Simulation summary

| formula | functional | remark | electron barrier [eV] | hole barrier [eV] |
|---|---|---|---|---|
| cubic Cu(100)/cubic FeS2(100) stack | r2SCAN+rVV10 with HSE06 band edges | this method failed a lab check: a barrier's change between two metals on one substrate | 0.42 | 1.82 |
| interface between a-Sc0.9Ta0.1O1.6 and InGaAs2 | r2SCAN with hybrid band edges | a learned potential made the glass; this method failed its lab check | 2.668 | 2.565 |